First-principles data

Q: What does r2SCAN with HSE06 band edges give for Ce on Ca's site in BaCaO2 (Pnma) (in the growth that favours it most) (remark: further charges may be stable)?
A: The formation energy (E_F = E_g/2) is -1.54 eV.